Simulation summary

Mg₃Zn₃Se₅Te (P3m1, No. 156) was studied in DFT-HSE06, where its conventional cell volume equals 309.1 Å³ and its number of formula units Z equals 1.